First-principles data

[DFT (r2SCAN)] monoclinic Li₂Ba₂US₅ (space group #12): quadrupole coupling size (Ba) = 41.5 MHz, highest NQR line (Ba) = 21.8 MHz
[r²SCAN+rVV10] Mg(BF4)2 (space group C2/m): quadrupole coupling size (B) = 0.790 MHz, highest NQR line (B) = 0.395 MHz
[r²SCAN+rVV10] GaAlBi2 (space group R3m): quadrupole coupling size (Al) = 0.186 MHz, highest NQR line (Al) = 0.056 MHz
[DFT (r2SCAN)] monoclinic BaCaCuF₇ (space group #14): quadrupole coupling size (Ca) = 3.19 MHz, highest NQR line (Ca) = 0.681 MHz, field gradient Vzz (Cu) = -2.90 ×10²¹ V/m², field gradient's asymmetry (Cu) = 0.05, quadrupole coupling size (Cu) = 15.4 MHz, highest NQR line (Cu) = 7.71 MHz
[DFT (r2SCAN)] rhombohedral CaAu₂Al (space group #166): quadrupole coupling size (Al) = 12.3 MHz, highest NQR line (Al) = 3.69 MHz
[DFT (r2SCAN)] tetragonal SrCuSi₃ (space group #107): quadrupole coupling size (Cu) = 6.91 MHz, highest NQR line (Cu) = 3.46 MHz
[r²SCAN+rVV10] C15H19NO3S (space group P-1): quadrupole coupling size (S) = 44.2 MHz, highest NQR line (S) = 23.5 MHz
[r²SCAN+rVV10] trigonal MnTi₂Te₆ (space group #164): quadrupole coupling size (Ti) = 15.7 MHz, highest NQR line (Ti) = 3.37 MHz
[DFT (r2SCAN)] tetragonal ZrNb₂Ga₄ (space group #139): quadrupole coupling size (Nb) = 68.7 MHz, highest NQR line (Nb) = 11.4 MHz, field gradient Vzz (Ga) = -8.25 ×10²¹ V/m², field gradient's asymmetry (Ga) = 0.24, quadrupole coupling size (Ga) = 34.1 MHz, highest NQR line (Ga) = 17.2 MHz
[r²SCAN+rVV10] orthorhombic K₂LiAsS₄ (space group #70): quadrupole coupling size (Li) = 0.053 MHz, highest NQR line (Li) = 0.029 MHz, field gradient Vzz (As) = 0.25 ×10²¹ V/m², field gradient's asymmetry (As) = 0.22, quadrupole coupling size (As) = 1.88 MHz, highest NQR line (As) = 0.948 MHz
[DFT (r2SCAN)] cubic Ca₅Ni₆Ge₆ (space group #229): quadrupole coupling size (Ge) = 2.40 MHz, highest NQR line (Ge) = 0.400 MHz
[DFT (r2SCAN)] orthorhombic NbPdAl (space group #63): quadrupole coupling size (Pd) = 102 MHz, highest NQR line (Pd) = 28.1 MHz, field gradient Vzz (Al) = -0.81 ×10²¹ V/m², field gradient's asymmetry (Al) = 0.52, quadrupole coupling size (Al) = 2.86 MHz, highest NQR line (Al) = 0.819 MHz
[r²SCAN+rVV10] monoclinic CuMgScTe₃ (space group #11): quadrupole coupling size (Mg) = 2.43 MHz, highest NQR line (Mg) = 0.654 MHz, field gradient Vzz (Sc) = 0.59 ×10²¹ V/m², field gradient's asymmetry (Sc) = 0.53, quadrupole coupling size (Sc) = 3.13 MHz, highest NQR line (Sc) = 0.650 MHz
[r²SCAN+rVV10] monoclinic Cs₂Li₂PaS₄ (space group #12): quadrupole coupling size (Li) = 0.057 MHz, highest NQR line (Li) = 0.033 MHz
[DFT (r2SCAN)] orthorhombic Zr₅In₂Ge₂ (space group #64): quadrupole coupling size (Ge) = 29.6 MHz, highest NQR line (Ge) = 4.92 MHz
[DFT (r2SCAN)] tetragonal LiBiPt₂O₄ (space group #129): quadrupole coupling size (Bi) = 398 MHz, highest NQR line (Bi) = 66.3 MHz, field gradient Vzz (O) = -8.59 ×10²¹ V/m², field gradient's asymmetry (O) = 0.71, quadrupole coupling size (O) = 5.32 MHz, highest NQR line (O) = 1.48 MHz
[DFT (r2SCAN)] Ti5GaAl2 (space group I4/mmm): quadrupole coupling size (Al) = 8.58 MHz, highest NQR line (Al) = 2.57 MHz
[r²SCAN+rVV10] triclinic C₉H₁₄ClNO₄ (space group #2): quadrupole coupling size (Cl) = 0.569 MHz, highest NQR line (Cl) = 0.307 MHz
[DFT (r2SCAN)] orthorhombic Ti₈MoSb₂ (space group #71): quadrupole coupling size (Sb) = 55.1 MHz, highest NQR line (Sb) = 15.3 MHz
[DFT (r2SCAN)] orthorhombic YRhBi (space group #62): quadrupole coupling size (Bi) = 209 MHz, highest NQR line (Bi) = 34.7 MHz
[DFT (r2SCAN)] Ti5Ga3Al (space group P63/mcm): quadrupole coupling size (Al) = 2.69 MHz, highest NQR line (Al) = 0.806 MHz
[DFT (r2SCAN)] hexagonal Pd₆Sb₂As (space group #189): quadrupole coupling size (As) = 28.3 MHz, highest NQR line (As) = 14.1 MHz
[DFT (r2SCAN)] NiPd5Ga2 (space group Pbam): quadrupole coupling size (Ga) = 9.29 MHz, highest NQR line (Ga) = 4.65 MHz
[r²SCAN+U] Ba4La2Cu6O13 (space group Fmmm): quadrupole coupling size (La) = 54.1 MHz, highest NQR line (La) = 11.5 MHz
[r²SCAN+U] trigonal CaInPuCl₆ (space group #163): quadrupole coupling size (In) = 3.59 MHz, highest NQR line (In) = 0.589 MHz, field gradient Vzz (Cl) = -3.91 ×10²¹ V/m², field gradient's asymmetry (Cl) = 0.62, quadrupole coupling size (Cl) = 7.73 MHz, highest NQR line (Cl) = 4.10 MHz
[DFT (r2SCAN)] trigonal KLuCr₂O₈ (space group #164): quadrupole coupling size (Lu) = 880 MHz, highest NQR line (Lu) = 189 MHz, field gradient Vzz (Cr) = -0.48 ×10²¹ V/m², field gradient's asymmetry (Cr) = 0.00, quadrupole coupling size (Cr) = 1.73 MHz, highest NQR line (Cr) = 0.864 MHz
[DFT (r2SCAN)] LaOF (space group Pnma): quadrupole coupling size (O) = 0.215 MHz, highest NQR line (O) = 0.061 MHz, field gradient Vzz (F) = -0.85 ×10²¹ V/m², field gradient's asymmetry (F) = 0.41
[DFT (r2SCAN)] rhombohedral Sr₃Pd₆PtB₂ (space group #166): quadrupole coupling size (B) = 0.416 MHz, highest NQR line (B) = 0.208 MHz
[DFT (r2SCAN)] HfNb2Co9 (space group R-3m): quadrupole coupling size (Nb) = 42.2 MHz, highest NQR line (Nb) = 7.04 MHz
[DFT (r2SCAN)] tetragonal V₂CoNiIr₂Al₂ (space group #115): quadrupole coupling size (Co) = 12.4 MHz, highest NQR line (Co) = 2.67 MHz, field gradient Vzz (Ni) = -4.77 ×10²¹ V/m², field gradient's asymmetry (Ni) = 0.00, quadrupole coupling size (Ni) = 18.7 MHz, highest NQR line (Ni) = 9.34 MHz
[DFT (r2SCAN)] tetragonal SrNi₂P₄ (space group #139): quadrupole coupling size (Ni) = 3.25 MHz, highest NQR line (Ni) = 1.62 MHz, field gradient Vzz (P) = 7.18 ×10²¹ V/m², field gradient's asymmetry (P) = 0.58
[r²SCAN+rVV10] monoclinic RbCaGeBr₅ (space group #15): quadrupole coupling size (Ca) = 2.05 MHz, highest NQR line (Ca) = 0.435 MHz, field gradient Vzz (Ge) = -2.71 ×10²¹ V/m², field gradient's asymmetry (Ge) = 0.33, quadrupole coupling size (Ge) = 12.9 MHz, highest NQR line (Ge) = 2.12 MHz